DFT results

[DFT (r2SCAN)] NbRh2Pt (P4/mmm): mean Bader charge (Nb) = 1.58 e, mean Bader charge (Rh) = -0.38 e, mean Bader charge (Pt) = -0.82 e
[HSE06+BSE] tetragonal KCuCl2 (I-42d, tetragonal), +1.5% biaxial (001) strain at constant perpendicular cell length: binding energy of the lowest direct exciton = 0.714 eV, energy of the lowest bright exciton = 2.230 eV
[MS0] trigonal In3NAs2 (P3m1, trigonal), -2% (10-10) biaxial strain: volume = 23.5 Å³/atom
[DFT (r2SCAN)] hexagonal HfCu2Zn3 (P63/mmc, hexagonal): width of hyperbolic range = 0.00 eV, mean interband ε2 from 800 to 2500 nm = 42
[DFT (r2SCAN)] tetragonal calcium hafnate (CaHfO3) (P4mm, tetragonal): elastic constant (C11) = 285 GPa, elastic constant (C12) = 64.4 GPa, elastic constant (C13) = 103 GPa, elastic constant (C33) = 181 GPa, elastic constant (C44) = 3.1 GPa, elastic constant (C66) = 81.5 GPa
[r2SCAN+rVV10] Ba2ScAlTe5 (Cmc21): rms displacement at 298 K (Al, a) = 0.110 Å, rms displacement at 298 K (Al, b) = 0.120 Å, rms displacement at 298 K (Al, c) = 0.127 Å, rms displacement at 298 K (Te, a) = 0.107 Å, rms displacement at 298 K (Te, b) = 0.118 Å, rms displacement at 298 K (Te, c) = 0.120 Å
[HSE06+BSE] MoO3 (P63), -1.2% biaxial strain in the (10-10) plane: binding energy of the lowest direct exciton = 0.587 eV, energy of the lowest bright exciton = 3.351 eV, refractive index at 589 nm with excitons = 2.643; vs expt.: unstrained MoO3 (Pnma): refractive index 2.3
[r2SCAN+U] trigonal Ba3Fe2RuO9 (P-3m1, trigonal): elastic constant (C11) = 259 GPa, elastic constant (C12) = 97.1 GPa, elastic constant (C13) = 74.4 GPa, elastic constant (C33) = 271 GPa, elastic constant (C44) = 58.8 GPa, elastic constant (C14) = 27.0 GPa
[r2SCAN+rVV10] Zr-Ta-Si-O glass (cation ratio Zr:Ta:Si = 85:9:6) (remark: a learned potential made the glass): harmonic heat capacity (100 K) = 0.167 J/(g K), harmonic heat capacity (150 K) = 0.266 J/(g K), harmonic heat capacity (200 K) = 0.342 J/(g K), harmonic heat capacity (250 K) = 0.399 J/(g K), harmonic heat capacity (300 K) = 0.441 J/(g K), harmonic heat capacity (400 K) = 0.494 J/(g K)
[r2SCAN + SOC] triclinic Sr2WN3 (P-1, triclinic), negative charge carriers (e⁻) (remark: The undoped crystal's own electrons and holes change the coefficient by 10 μV/K or more up to 10¹⁸ per cm³ at 900 K, and the second set's often at heavier doping and lower temperature too. Those values hang on the gap, and on giving electrons and holes the same relaxation time. r2SCAN usually makes a gap too narrow. HSE06 gives these bands a gap of 1.71 eV): highest power factor over relaxation time (300 K) = 7.3 ×10¹⁰ W/(m K² s), highest power factor over relaxation time (600 K) = 19 ×10¹⁰ W/(m K² s), highest power factor over relaxation time (900 K) = 29 ×10¹⁰ W/(m K² s)
[r2SCAN+U] BaSr2CrF8 (P-1): energy above hull = 80 meV/atom, density = 4.34 g/cm³
[BLYP] orthorhombic MnNi (Pmma, orthorhombic): density of states within about 0.4 eV of the Fermi level = 1.438 states/eV per atom, spin polarisation near the Fermi level = 12.37 %, largest spin moment on one atom = 0.364 μB
[DFT (r2SCAN)] orthorhombic LaNi3B (Imma, orthorhombic): field gradient Vzz (La) = 4.97 ×10²¹ V/m², field gradient's asymmetry (La) = 0.73, quadrupole coupling size (La) = 24.8 MHz, highest NQR line (La) = 5.00 MHz, field gradient Vzz (B) = -0.66 ×10²¹ V/m², field gradient's asymmetry (B) = 0.39
[DFT (r2SCAN)] cubic Ba2ZrIrO6 (Fm-3m, cubic): volume = 13.8 Å³/atom
[r2SCAN+rVV10 with HSE06 band edges] orthorhombic Hg4SeS3 (Pmn21, orthorhombic), point defect V_Se (remark: further charges may be stable): transition level above valence band (+2/+1) = 0.30 eV, transition level below conduction band (+2/+1) = 0.01 eV, transition level above valence band (+1/0) = 0.30 eV, transition level below conduction band (+1/0) = 0.00 eV
[hybrid DFT (HSE06)] tetragonal ScCoGa5 (P4/mmm, tetragonal): calculated band gap = 0.00 eV
[r2SCAN+U+rVV10] tetragonal TlFeBr4 (I41/amd, tetragonal): quadrupole coupling size (Br) = 167 MHz, highest NQR line (Br) = 85.0 MHz
[DFT (r2SCAN)] orthorhombic Ca3MgCu3 (Cmcm, orthorhombic): field gradient Vzz (Mg) = 1.50 ×10²¹ V/m², field gradient's asymmetry (Mg) = 0.01, quadrupole coupling size (Mg) = 7.23 MHz, highest NQR line (Mg) = 2.17 MHz
[r2SCAN with HSE06 band edges] tetragonal CuInSiS4 (I-4, tetragonal), point defect Si_In, at the allowed chemical potentials that minimize its formation energy: formation energy with Fermi level at valence band top (charge +1) = -0.56 eV, formation energy with Fermi level at valence band top (charge -1) = 4.00 eV
[DFT (r2SCAN)] tetragonal BeZnSn2As4 (I-4, tetragonal) (remark: signs depend on the cell's orientation): ions' part of the Pockels coefficient (r63) = 0.57 pm/V, ions' part of the Pockels coefficient (r41) = 0.81 pm/V, ions' part of the Pockels coefficient (r51) = 0.06 pm/V, ions' part of the Pockels coefficient (r13) = -0.06 pm/V
[DFT (r2SCAN)] tetragonal YCuP2 (P4/nmm, tetragonal): wavelength (dip in reflectance) = 470 nm, reflectance (dip in reflectance) = 36 %
[DFT (r2SCAN)] orthorhombic Sr6CuZn (Amm2, orthorhombic): energy of formation = -0.01 eV/atom
[r2SCAN + SOC] tetragonal Hf3Fe2Pd (P4/mmm, tetragonal): spin magnetisation = 0.18 T
[DFT (r2SCAN)] orthorhombic ZrTiPd4 (Cmcm, orthorhombic): electrons per atom (filled shells, Zr 4d) = 2.9, band centre from the Fermi level (filled shells, Zr 4d) = -2.88 eV, electrons per atom (filled shells, Ti 3d) = 2.7, band centre from the Fermi level (filled shells, Ti 3d) = -2.39 eV, electrons per atom (filled shells, Pd 4d) = 9.2, band centre from the Fermi level (filled shells, Pd 4d) = -3.72 eV